Simulation summary

| Crystal | Symmetry | Case | Method | Result |
|---|---|---|---|---|
| SnPt6Y2 | C2/m, no. 12 | 119Sn Mössbauer spectrum | DFT (r2SCAN) | δ(Sn) relative to CaSnO3 or SnO2 1.26 mm/s; quadrupole splitting (QS) at the Sn site 1.15 mm/s; main component Vzz of the EFG tensor at Sn -13.9 ×10²¹ V/m²; Sn quadrupolar asymmetry parameter ηQ 0.11 |
| Ca2LaZn2Si2 | R-3m | - | r2SCAN+rVV10 | σ_abs/V for a small spherical nanoparticle in water at λ = 400–700 nm 20 μm²/μm³; σ_abs/V for a small spherical nanoparticle in water at λ = 700–1350 nm 7.1 μm²/μm³ |
| F-43m InAs(110) on F-43m AlAs(100) | - | - | r2SCAN+rVV10 with HSE06 band edges | valence band offset (InAs relative to AlAs) 0.553 eV; conduction band offset (InAs relative to AlAs) -1.14 eV |
| InCdAgS3 | Cm, no. 8 | Sr_Ag defect | r2SCAN+rVV10 with HSE06 band edges | (0/+) CTL above the VBM 1.23 eV; donor ionization energy (0/+) 0.02 eV |